BiCoSbO6 (P42nm)
functional: r²SCAN+U
DOS(E_F): 0.025 per eV per atom

3C-SiC (F-43m), N on C's site next to P on Si's site
functional: HSE
(0/+2) transition level above the valence band: 1.97 eV
(0/+2) transition level below the conduction band: 0.25 eV

BaCu2S2 (I4/mmm), electrons
functional: r²SCAN + SOC
remark: The undoped crystal's own electrons and holes change the coefficient by 10 μV/K or more up to 10¹⁹ per cm³ at 900 K, and the second set's often at heavier doping and lower temperature too. Those values hang on the gap, and on giving electrons and holes the same relaxation time. r2SCAN usually makes a gap too narrow. HSE06 gives these bands a gap of 1.45 eV
thermoelectric power (TEP) at 600 K with doping of 1e+18 per cubic centimetre: -504 μV K⁻¹
thermoelectric power (TEP) at 600 K with doping of 1e+19 per cubic centimetre: -315 μV K⁻¹
thermoelectric power (TEP) at 600 K with doping of 1e+20 per cubic centimetre: -145 μV K⁻¹

ScInF6 (R-3)
functional: r²SCAN shifted to the HSE06 gap
static refractive index n(0): 1.45
optical dielectric constant: 2.09
refractive index n (λ = 589 nm): 1.46
Δn (long-wavelength limit): 0.003
optical birefringence at 589 nm: 0.003
reciprocal dispersive power: 77

WSeS (tungsten sulfoselenide) (P-3m1), p-type transport
functional: r²SCAN + SOC
remark: The undoped crystal's own electrons and holes change the coefficient by 10 μV/K or more up to 10¹⁸ per cm³ at 900 K, and the second set's often at heavier doping and lower temperature too. Those values hang on the gap, and on giving electrons and holes the same relaxation time. r2SCAN usually makes a gap too narrow. HSE06 gives these bands a gap of 1.33 eV
thermoelectric power (TEP) at 900 K with doping of 1e+18 per cubic centimetre: 365 μV K⁻¹
thermoelectric power (TEP) at 900 K with doping of 1e+19 per cubic centimetre: 401 μV K⁻¹
thermoelectric power (TEP) at 900 K with doping of 1e+20 per cubic centimetre: 214 μV K⁻¹
thermoelectric power (TEP) at 900 K with doping of 1e+21 per cubic centimetre: 87 μV K⁻¹

Ga4SnSb2Se (I-42m)
functional: r²SCAN + SOC
remark: The undoped crystal's own electrons and holes change the coefficient by 10 μV/K or more up to 10¹⁹ per cm³ at 600 K and up to 10¹⁹ at 900 K, and the second set's often at heavier doping and lower temperature too. Those values, of which some even have their sign reversed, hang on the gap, and on giving electrons and holes the same relaxation time. r2SCAN usually makes a gap too narrow. HSE06 gives these bands a gap of 0.59 eV
thermopower S (undoped, a direction, 300 K): -337 μV K⁻¹
thermopower S (undoped, a direction, 600 K): -198 μV K⁻¹
thermopower S (undoped, a direction, 900 K): -153 μV K⁻¹
thermoelectric power of the undoped crystal parallel to the c axis at 300 K: -328 μV K⁻¹
thermoelectric power of the undoped crystal parallel to the c axis at 600 K: -198 μV K⁻¹
thermoelectric power of the undoped crystal parallel to the c axis at 900 K: -146 μV K⁻¹

Ti5ZnSb3 (P63/mcm)
functional: r²SCAN
V_zz at the Zn nucleus: -1.88 ×10²¹ V/m²
EFG asymmetry parameter η at the Zn site: 0.00
Zn NQCC (absolute value): 5.56 MHz
highest pure quadrupole resonance frequency of zinc: 1.67 MHz
V_zz at the Sb nucleus: -6.84 ×10²¹ V/m²
EFG asymmetry parameter η at the Sb site: 0.70

Ag2HgGeTe2S2 (Fmm2)
functional: r²SCAN+rVV10
V_zz at the Ag nucleus: 6.38 ×10²¹ V/m²
EFG asymmetry parameter η at the Ag site: 0.46
V_zz at the Ge nucleus: -1.38 ×10²¹ V/m²
EFG asymmetry parameter η at the Ge site: 0.93
highest pure quadrupole resonance frequency of germanium: 1.01 MHz